crystal  symmetry  system  functional  remark  result
K2Pb2SeS2  C2/m, no. 12  -  r2SCAN+rVV10  -  electric field gradient Vzz at Se 20.0 ×10²¹ V/m²; η of the EFG at Se 0.33; electric field gradient Vzz at S 3.64 ×10²¹ V/m²; η of the EFG at S 0.02; size of the S NMR quadrupolar coupling CQ 6.11 MHz; highest S NQR frequency 3.05 MHz
niobium cobalt arsenide NbCoAs  Pnma, no. 62  -  DFT-r2SCAN  -  Js 0.23 T; DOS spin polarization at EF 6 %
CdPtGeO5  C2/c, no. 15  In at the Cd position  r2SCAN with HSE06 band edges  further charges may be stable  0–0 transition energy for hole capture starting from charge state 0 1.82 eV; relaxation energy E_rel (hole capture, initial charge 0) 0.75 eV; ⟨ħω⟩ (h⁺ capture, initial q = 0) 64 meV; lower bound to the Huang-Rhys S factor for hole capture at a centre in charge state 0 11.7; classical hole capture barrier (q = 0) 0.38 eV; emission peak energy for radiative hole capture in charge state 0 1.06 eV
TaPd3  Pmmn  -  rMS-RPBEl  -  density of states N(E) averaged over approximately EF ± 0.2 eV 0.516 states/eV per atom
titanium tantalum carbide Ti3TaC  C2/m, no. 12  -  DFT-HSE06  -  density of states N(E) averaged over approximately EF ± 0.4 eV 0.631 states/eV per atom
cesium silver plutonium sulfide CsAgPuS3  Cmcm, no. 63  -  DFT-HSE06  -  calculated energy gap 1.3 eV
Al2Ir  I41/amd  -  DFT-PBEsol  -  density of states N(E) averaged over approximately EF ± 0.2 eV 0.393 states/eV per atom
NiS(02-21) [R3m]/ScF3(110) [Pm-3m] stack  -  -  r2SCAN+rVV10  this method failed a lab check: work of separation  work of separation 0.499 J/m^2
Ba-Sr-In compound Ba5Sr4In4  I4/m, no. 87  -  DFT-r2SCAN  -  bulk resistivity times mean free path along the axis where the product is largest 51.9 ×10⁻¹⁶ Ω m²; transport spin polarization Pt 6 %
palladium sulfate (PdSO4)  P42/m, no. 84  600 K  DFT-r2SCAN  -  phonon frequency below which 50% of the heat is carried for a grain size of 100 nm 85 cm⁻¹; phonon frequency below which 90% of the heat is carried for a grain size of 100 nm 186 cm⁻¹
rubidium strontium iridium oxide Rb2Sr2IrO6  C2/m, no. 12  -  DFT-HSE06  -  calculated direct band gap 2.38 eV
Ir(111)/WSSe monolayer (Se side down)  -  -  r2SCAN+rVV10 with HSE06 band edges  this method failed a lab check: a barrier's change between two contacts, against spectra  Schottky barrier Φn 1.154 eV; Schottky barrier Φp 0.776 eV
amorphous La89Al11 oxide  -  -  r2SCAN+rVV10  a learned potential made the glass  harmonic cV at 100 K 0.180 J/(g K); harmonic cV at 150 K 0.250 J/(g K); harmonic cV at 200 K 0.296 J/(g K); harmonic cV at 250 K 0.327 J/(g K); harmonic cV at 300 K 0.348 J/(g K); harmonic cV at 400 K 0.373 J/(g K)
La3NTeSe  P21/m, no. 11  -  r2SCAN+rVV10  -  free-carrier plasma energy without interband screening 1.44 eV; lowest bare plasma energy over all polarisations 1.12 eV; lowest plasmon frequency 1.65 eV; width of the transparent region above the plasmon frequency 0.00 eV; αs (opaque sample) 66 %; luminous transmittance T_lum for a 10 nm thin film 71 %
chromium metaphosphate (CrP3O9)  P-6c2, no. 188  neutral Cr vacancy, under chromium-rich conditions  r2SCAN+U  -  ΔEf 12.7 eV
PtBe  P4/mmm  (102) surface  DFT-r2SCAN  -  γ_surf 1.8 J/m^2